DFT results

Task: estimate the PBEsol result for NiCuZnAl (No. 35).
Answer: unit cell volume 96.65 Å³ and number of atoms in the cell 8

Task: estimate the PBEsol result for InAgAs2 (No. 2).
Answer: cell volume 86.85 Å³ and number of atoms in the cell 4

Task: estimate the r2SCAN result for Mg2Mn3CrS8 (No. 12).
Answer: cell volume 536.5 Å³ and number of atoms in the cell 28

Q: What does r2SCAN give for AlV4Se8 (No. 216)?
A: The unit-cell volume (52 atoms) is 1103 Å³.

Task: estimate the MACE-MPA-0 (machine-learned potential) result for Fe2SbAsS2 (No. 7).
Answer: volume of the unit cell 185.7 Å³, number of formula units Z 2 and volume per atom 15.48 Å³

Task: estimate the PBEsol result for Ge2BiSbS5 (No. 8).
Answer: volume of the conventional unit cell (Z = 2) 417.8 Å³

Q: What does OFR2 give for Ti2Co (No. 139)?
A: The unit-cell volume (Z = 2) is 84.03 Å³.

Q: What does r2SCAN give for FeWN2 (No. 194)?
A: The volume of the unit cell is 78.56 Å³, the number of formula units Z is 2 and the volume per atom is 9.820 Å³.

Q: What does PET-MAD-S 1.6 (machine-learned potential) give for Zn3SSe2 (Immm)?
A: The cell volume V (12 atoms) is 214.9 Å³ and the volume per atom is 17.91 Å³.

Q: What does r²SCAN+rVV10 give for Ca2AuN (Cmcm)?
A: The conventional cell volume (Z = 4) is 309.8 Å³ and the volume per atom is 19.36 Å³.

Q: What does PBEsol give for Hf5RhIr4 (No. 123)?
A: The volume of the conventional unit cell (Z = 1) is 169.0 Å³.

Q: What does r²SCAN+D3(BJ)-ATM give for HfO2 (P42/nmc)?
A: The unit-cell volume is 66.19 Å³ and the number of atoms in the cell is 6.

Task: estimate the r²SCAN+rVV10 result for CsCu3Se2 (C2/m).
Answer: volume of the unit cell 506.6 Å³ and number of atoms in the cell 24

Task: estimate the r²SCAN+rVV10 result for HfSe(P2Se6) (No. 1).
Answer: unit cell volume 1652 Å³, number of formula units Z 6 and volume per atom 27.53 Å³

Task: estimate the r²SCAN+SOC result for Mo3RuCN (No. 5).
Answer: unit cell volume 143.8 Å³ and number of atoms in the cell 12

Q: What does N12 give for MgPb3Se3Te (Pmm2)?
A: The volume of the conventional unit cell (Z = 1) is 225.9 Å³.

Q: What does PBEsol give for CuMnSb (No. 119)?
A: The unit cell volume (Z = 2) is 106.9 Å³ and the volume per atom is 17.82 Å³.

Q: What does PBE give for In3AlP3As (No. 38)?
A: The unit cell volume is 330.8 Å³ and the number of formula units Z is 2.

Q: What does PBE give for NiAs-type PtSn (No. 194)?
A: The volume of the conventional unit cell (Z = 2) is 83.56 Å³ and the volume per atom is 20.89 Å³.

Task: estimate the PET-OMAD-S (machine-learned potential) result for Si2GeGa (No. 8) (remark: doubtful: it relaxed to a cell whose proportions differ from the given one's by over 8%).
Answer: cell volume V (8 atoms) 145.0 Å³

Task: estimate the HSE03 result for Sr3MgO4 (No. 221).
Answer: unit cell volume (8 atoms) 125.6 Å³ and volume per atom 15.70 Å³

Q: What does r2SCAN give for Ru2VO6 (No. 113)?
A: The cell volume is 182.2 Å³ and the number of formula units Z is 2.

Task: estimate the BLYP result for ThSi2 (No. 191).
Answer: cell volume 65.10 Å³, number of atoms in the cell 3 and volume per atom 21.70 Å³

Q: What does HSE06 give for SrCu2TiS4 (No. 152)?
A: The unit-cell volume (Z = 3) is 512.4 Å³.